crystal; symmetry; system; method; result; measured
Ti3C2N; I4/mmm; -; DFT (PBEsol); "lowest optical-branch frequency at the BZ center (negative for an imaginary mode) 257.5 1/cm; mean linear thermal expansivity at 300 K 5.904 10⁻⁶/K; Grüneisen constant γ at 300 K 1.649; heat capacity Cp at 300 K 105.78 J/(mol K); entropy at 298.15 K 79.02 J/(mol K)"; -
Ba2CuO3; No. 71; +2.4% axial strain in the [010] direction; PBEsol+DMFT; Sommerfeld coefficient γ 1.944 mJ/(mol K²); -
BaSrZnN2; No. 107; -; r2SCAN meta-GGA; "vibrational entropy S_vib at T = 50 K 19.0 J/(mol K); vibrational entropy S_vib at T = 100 K 57.5 J/(mol K); vibrational entropy S_vib at T = 200 K 118.0 J/(mol K); vibrational entropy S_vib at T = 298 K 159.5 J/(mol K); vibrational entropy S_vib at T = 600 K 240.5 J/(mol K); vibrational entropy S_vib at T = 1000 K 302.5 J/(mol K)"; -
CuTiS3; P21/m; -; PBEsol+DMFT; Sommerfeld coefficient γ 3.895 mJ/(mol K²); -
CaFe2O4; Pnma; -; r²SCAN+U; "constant-volume heat capacity (Cv, 50 K) 10.5 J/(mol K); constant-volume heat capacity (Cv, 100 K) 46.9 J/(mol K); constant-volume heat capacity (Cv, 200 K) 108.5 J/(mol K); constant-volume heat capacity (Cv, 298 K) 137.2 J/(mol K); constant-volume heat capacity (Cv, 600 K) 163.8 J/(mol K); constant-volume heat capacity (Cv, 1000 K) 170.8 J/(mol K)"; heat capacity 153.6 J/(mol K) (298 K)
Sr3AcFe2O8; Amm2; -; r²SCAN+U; "vibrational entropy S_vib at T = 50 K 22 J/(mol K); vibrational entropy S_vib at T = 100 K 88 J/(mol K); vibrational entropy S_vib at T = 200 K 225 J/(mol K); vibrational entropy S_vib at T = 298 K 335 J/(mol K); vibrational entropy S_vib at T = 600 K 557 J/(mol K); vibrational entropy S_vib at T = 1000 K 729 J/(mol K)"; -
Y2RhPd; No. 225; -; r2SCAN meta-GGA; "convex hull distance ΔE_hull 17 meV/atom; cohesive energy Ec 5.33 eV/atom; D(EF) 0.51 per eV per atom; bare linear specific-heat coefficient γb 4.80 mJ/(mol K²); mass density 7.78 g/cm^3"; -
Ti3In; No. 123; -; PBEsol+DMFT; Sommerfeld coefficient γ 20.092 mJ/(mol K²); -
La2RuFeSi4; No. 38; (010)-oriented surface, 4.2 Å slab; PBEsol+DMFT; Sommerfeld coefficient γ 23.400 mJ/(mol K²); -
ordered TiS1.5Te0.5; No. 6; -; PBEsol+DMFT; Sommerfeld coefficient γ 2.196 mJ/(mol K²); -
TaCo; P4/mmm; -; PBEsol+DMFT; Sommerfeld coefficient γ 5.942 mJ/(mol K²); -
Ti2Pd2Cu2InGa; No. 115; -; r2SCAN meta-GGA; "convex hull distance ΔE_hull 27 meV/atom; cohesive energy Ec 4.26 eV/atom; D(EF) 0.47 per eV per atom; bare linear specific-heat coefficient γb 8.88 mJ/(mol K²); mass density 8.62 g/cm^3"; -
Y2AuSb4; No. 115; -; r²SCAN+rVV10; "convex hull distance ΔE_hull 40 meV/atom; cohesive energy Ec 4.19 eV/atom; D(EF) 0.38 per eV per atom; bare linear specific-heat coefficient γb 6.30 mJ/(mol K²); mass density 7.80 g/cm^3; ΔHf (incl. SOC) -0.818 eV/atom"; -
Ca3Al2As4; No. 58; -; r2SCAN meta-GGA; "vibrational entropy S_vib at T = 50 K 24.3 J/(mol K); vibrational entropy S_vib at T = 100 K 88.2 J/(mol K); vibrational entropy S_vib at T = 200 K 201.6 J/(mol K); vibrational entropy S_vib at T = 298 K 281.7 J/(mol K); vibrational entropy S_vib at T = 600 K 432.0 J/(mol K); vibrational entropy S_vib at T = 1000 K 545.4 J/(mol K)"; -
Mg4InSn3; No. 47; -; r2SCAN meta-GGA; "convex hull distance ΔE_hull 100 meV/atom; cohesive energy Ec 2.47 eV/atom; D(EF) 0.37 per eV per atom; bare linear specific-heat coefficient γb 7.04 mJ/(mol K²); mass density 5.07 g/cm^3; ΔHf (incl. SOC) -0.095 eV/atom"; -
Rb3BiPu3S8; No. 166; -; r²SCAN+rVV10; "convex hull distance ΔE_hull 1 meV/atom; cohesive energy Ec 4.38 eV/atom; D(EF) 0.60 per eV per atom; bare linear specific-heat coefficient γb 21.1 mJ/(mol K²); mass density 5.44 g/cm^3; ΔHf (incl. SOC) -1.634 eV/atom"; -
Ir5Ni; No. 123; -; PBEsol+DMFT; Sommerfeld coefficient γ 15.348 mJ/(mol K²); -
ordered TaSe1.5S0.5; No. 2; -; r²SCAN+rVV10; "convex hull distance ΔE_hull 35 meV/atom; cohesive energy Ec 5.62 eV/atom; D(EF) 0.50 per eV per atom; bare linear specific-heat coefficient γb 3.51 mJ/(mol K²); mass density 7.96 g/cm^3; ΔHf (incl. SOC) -0.969 eV/atom"; -
WRuRhPt; No. 47; -; DFT (PBEsol); "lowest optical-branch frequency at the BZ center (negative for an imaginary mode) 69.24 1/cm; mean linear thermal expansivity at 300 K 7.626 10⁻⁶/K; Grüneisen constant γ at 300 K 2.665; heat capacity Cp at 300 K 99.00 J/(mol K); entropy at 298.15 K 138.64 J/(mol K)"; -
BaRuIrAs2; I-4m2; -; PBEsol+DMFT; Sommerfeld coefficient γ 5.850 mJ/(mol K²); -
ZrCo6Si4; No. 187; -; r2SCAN meta-GGA; "convex hull distance ΔE_hull 0.0 meV/atom; cohesive energy Ec 5.32 eV/atom; D(EF) 0.44 per eV per atom; bare linear specific-heat coefficient γb 11.4 mJ/(mol K²); mass density 7.17 g/cm^3"; -
KFe2S3; No. 63; -; r2SCAN meta-GGA; "vibrational entropy S_vib at T = 50 K 28.2 J/(mol K); vibrational entropy S_vib at T = 100 K 73.2 J/(mol K); vibrational entropy S_vib at T = 200 K 145.2 J/(mol K); vibrational entropy S_vib at T = 298 K 196.8 J/(mol K); vibrational entropy S_vib at T = 600 K 295.8 J/(mol K); vibrational entropy S_vib at T = 1000 K 371.4 J/(mol K)"; -
Ti5B4C3; No. 164; -; r²SCAN, harmonic; "high-to-low edge ratio of the lowest-lying vibrational band gap at the r2SCAN level (1 if no gap opens) 1; r2SCAN zero-point vibrational energy 93.4 meV/atom; entropy of lattice vibrations at 298 K at the r2SCAN level 128 J/(mol K)"; -
Nb3Cr3N; Fd-3m; -; r2SCAN meta-GGA; "convex hull distance ΔE_hull 107 meV/atom; cohesive energy Ec 5.28 eV/atom; D(EF) 0.69 per eV per atom; bare linear specific-heat coefficient γb 11.34 mJ/(mol K²); mass density 7.92 g/cm^3"; -
Ti2V2W3; R-3m; -; PBEsol+DMFT; Sommerfeld coefficient γ 31.423 mJ/(mol K²); -
Ca2PdNiZn; No. 44; -; PBEsol+DMFT; Sommerfeld coefficient γ 6.320 mJ/(mol K²); -
LiPaAsO; No. 129; -; r2SCAN meta-GGA; "convex hull distance ΔE_hull 0.0 meV/atom; cohesive energy Ec 5.50 eV/atom; D(EF) 0.30 per eV per atom; bare linear specific-heat coefficient γb 2.84 mJ/(mol K²); mass density 8.18 g/cm^3; ΔHf (incl. SOC) -2.096 eV/atom"; -
VFeCoGa; No. 216; -; PBEsol+DMFT; Sommerfeld coefficient γ 27.884 mJ/(mol K²); -
PtIn6Si2O9; No. 225; -; r2SCAN meta-GGA; "constant-volume heat capacity (Cv, 50 K) 77 J/(mol K); constant-volume heat capacity (Cv, 100 K) 178 J/(mol K); constant-volume heat capacity (Cv, 200 K) 293 J/(mol K); constant-volume heat capacity (Cv, 298 K) 351 J/(mol K); constant-volume heat capacity (Cv, 600 K) 416 J/(mol K); constant-volume heat capacity (Cv, 1000 K) 436 J/(mol K)"; -
Mg2AlB6; No. 55; -; r2SCAN meta-GGA; "convex hull distance ΔE_hull 14 meV/atom; cohesive energy Ec 5.07 eV/atom; D(EF) 0.13 per eV per atom; bare linear specific-heat coefficient γb 2.70 mJ/(mol K²); mass density 2.78 g/cm^3"; -
Nb2AlB6; P6/mmm; -; r2SCAN meta-GGA; "convex hull distance ΔE_hull 43 meV/atom; cohesive energy Ec 6.47 eV/atom; D(EF) 0.28 per eV per atom; bare linear specific-heat coefficient γb 5.85 mJ/(mol K²); mass density 5.68 g/cm^3"; -
Y4GeS3; I4/mmm; -; r2SCAN meta-GGA; "convex hull distance ΔE_hull 0.0 meV/atom; cohesive energy Ec 5.69 eV/atom; D(EF) 0.31 per eV per atom; bare linear specific-heat coefficient γb 5.76 mJ/(mol K²); mass density 4.88 g/cm^3"; -